Calculated properties

compound, symmetry, method, remark, result
Sn4SeS3, "Pm, No. 6", r²SCAN+rVV10, -, unit cell volume 202.1 Å³; number of formula units Z 1
Ti2CoSi, F-43m, r2SCAN, -, unit cell volume (Z = 4) 214.6 Å³
intermetallic Hf2Ag7Au, "Amm2, No. 38", HSE06, -, unit cell volume (Z = 2) 369.2 Å³
Te2I, "Pmmm, No. 47", r²SCAN+rVV10, -, unit cell volume (Z = 1) 104.6 Å³
intermetallic LaHg3, "Pm-3m, No. 221", r2SCAN, -, unit cell volume 107.3 Å³; number of atoms in the cell 4; volume per atom 26.81 Å³
Tl2S, R3, vdW-DF2, it relaxed far from the starting structure, unit cell volume (hexagonal axes) 2922 Å³; number of atoms in the cell 81
intermetallic Fe2ReIn, "Cmcm, No. 63", r2SCAN, -, unit cell volume (Z = 8) 509.1 Å³
intermetallic Ni2CuAl3, "Cmmm, No. 65", r²SCAN+rVV10, -, unit cell volume 144.0 Å³; number of formula units Z 2
NaSbSe2, "Pm, No. 6", r2SCAN, -, unit cell volume 109.2 Å³; number of atoms in the cell 4
intermetallic Ti3NbAl12, "Im-3m, No. 229", rev-vdW-DF2, -, unit cell volume 501.4 Å³; number of formula units Z 2
intermetallic Ca4Ni, "Pm-3m, No. 221", SCAN+rVV10, -, unit cell volume (Z = 1) 171.2 Å³; volume per atom 34.25 Å³
WC-type NbN, -, AM05, -, unit cell volume 21.35 Å³; number of formula units Z 1